| Formula | Symmetry | Method | Cv(50 K) [J/(mol K)] | Cv(100 K) [J/(mol K)] | Cv(200 K) [J/(mol K)] | Cv(298 K) [J/(mol K)] | Cv(600 K) [J/(mol K)] | Cv(1000 K) [J/(mol K)] |
|---|---|---|---|---|---|---|---|---|
| erbium cobaltite (ErCoO₃) | #62 | r2SCAN+U | 12.0 | 33.0 | 70.5 | 92.5 | 115.0 | 121.0 |
| Cu2ScInO4 | P-3m1 | r²SCAN | 35.2 | 73.6 | 128.8 | 158.4 | 187.2 | 195.2 |